First-principles data

[DFT-r2SCAN] tetragonal Mg₂Ni₂Cu (P4/mbm, No. 127): states at the Fermi level = 0.25 per eV per atom
[r2SCAN+rVV10] cubic NbN(100)/cubic ScAl₃(100) interface: work of separation = 1.77 J/m², shortest distance across = 2.21 Å, contact potential = -0.55 eV
[DFT-r2SCAN] interface between Pt₂Ge and CdSe(0001): interface energy = 0.910 J/m²
[DFT-r2SCAN] monoclinic CaPd₃F₉ (Cc, No. 9): energy above hull = 98 meV/atom, cohesive energy = 3.70 eV/atom, density = 4.73 g/cm³
[DFT-r2SCAN] tetragonal InPO₄ (I4₁/amd, No. 141), T = 600 K: median free path (heat carriers) = 9.1 nm, median speed (heat carriers) = 3.4 km/s, median lifetime (heat carriers) = 2.1 ps
[DFT-r2SCAN] Pt dopant on the interfacial Ti site of the TiSi(101)/Si(001) contact, impurity sheet density 0.84×10¹⁴ cm⁻² (remark: another sort of site lies lower; an idealized interface; this method failed its lab check): segregation energy (from the interior of TiSi) = -0.46 eV, shift of the electron barrier (doped less clean) = 0.00 eV
[DFT-r2SCAN] Zn3InGaO6 (R3m), at 600 K: lattice thermal conductivity (a) = 12 W/(m K), lattice thermal conductivity (b) = 12 W/(m K), lattice thermal conductivity (c) = 6.3 W/(m K)
[r2SCAN+U+rVV10] trigonal MnSnVCl₆ (P3̄1c, No. 163): formation energy = -1.4 eV per atom
[r2SCAN shifted to the HSE06 gap] monoclinic BaSn₂O₃ (C2/c, No. 15): refractive index at long wavelengths = 2.30, electronic permittivity = 5.31, refractive index at 589 nm = 2.66, birefringence at long wavelengths = 0.147, birefringence at 589 nm = 0.271, onset of direct absorption at 1 per μm = 2.20 eV
[r2SCAN+rVV10] tetragonal FePd(100)/cubic BP(110) interface: shortest distance across = 2.05 Å, interface dipole = -1.46 eV
[DFT-r2SCAN] monoclinic Na₃RhF₆ (P2₁/c, No. 14): mean Bader charge (Na) = 0.91 e, mean Bader charge (Rh) = 1.65 e, mean Bader charge (F) = -0.73 e
[r2SCAN+U] triclinic NiCoV₄O₁₂ (P1, No. 1): gap slope with pressure = -25.1 meV/GPa, calculated gap slope with log volume = 1.67 eV, calculated least direct gap slope with log volume = 1.49 eV, log moment slope with log volume = -0.04, hydrostatic bulk modulus = 66.7 GPa
[r2SCAN and r2SCAN+rVV10] tetragonal Ag₂WSe₄ (I4̄2m, No. 121): electronic permittivity = 6.93, ionic permittivity = 0.46, refractive index = 2.63, birefringence = 0.159, reflectance below the gap = 0.202, electronic polarisability = 29.5 Å³ per formula unit
[r2SCAN+rVV10] tetragonal HfSiS(001)/hexagonal WN(0001) interface: work of separation = 2.14 J/m², shortest distance across = 2.39 Å, contact potential = -0.55 eV
[DFT-r2SCAN] Hf4CoPd (P4/mcc): volume = 19 Å³ per atom
[LAK] hexagonal Zr₄AuAsO₂ (P6̄m2, No. 187) (remark: doubtful: it includes the strain energy of another functional's geometry): formation energy = -1.6 eV per atom
[DFT-HSE06] orthorhombic Ba₃GeO (Pnma, No. 62), (001) surface plane, terminated by 2 Ba, with Ba beneath, from the bulk band edges: surface ionization energy = 1.8 eV
[Boltzmann equation in r2SCAN] tetragonal ZrGe₂O₆ (P4₂/mnm, No. 136), temperature: 600: mean lattice thermal conductivity in r2SCAN at 600 K = 5.04 W/(m K), lattice thermal conductivity in its worst direction at 600 K by the Boltzmann equation in r2SCAN = 4.65 W/(m K), ratio of the best direction's lattice thermal conductivity to the worst's at 600 K by the Boltzmann equation in r2SCAN = 1.25, mean width of the phonons, as a share of their frequency, at 600 K by the Boltzmann equation in r2SCAN = 5.13 %, share of the lattice thermal conductivity that is tunnelling between modes at 600 K by the Boltzmann equation in r2SCAN = 21.13 %
[r2SCAN+rVV10 shifted to the HSE06 gap] orthorhombic K₂AgVS₄ (Fddd, No. 70): calculated onset above band gap = 0.12 eV, onset of direct absorption at 10 per μm = 2.71 eV, direct absorption at 589 nm = 0.00 per μm, efficiency of an ideal solar cell 0.5 μm thick by direct absorption = 12.9 %
[r2SCAN with hybrid band edges] a-Zn₀.₇La₀.₃O₀.₈₄N₀.₂₁ on a 4H-SiC substrate (remark: a learned potential made the glass): hole barrier = 0.995 eV
[DFT-r2SCAN] orthorhombic Nb₆W₅Mo (Immm, No. 71): volume = 17 Å³ per atom
[GLLB-SC] trigonal Mg₂BeCd₃Te₆ (P3m1, No. 156): hole mass (harmonic mean over directions) = 0.351 m_e
[RPA+ on HSE06's orbitals] GaN, Cu migration by the interstitial mechanism, wurtzite, charge +1 (remark: this method missed its lab check): migration barrier (within the (0 0 1) plane) = 0.80 eV
[DFT-r2SCAN] tetragonal Ta₅Sn₂Si (I4/mcm, No. 140): states at Fermi level with spin-orbit coupling = 0.37 per eV per atom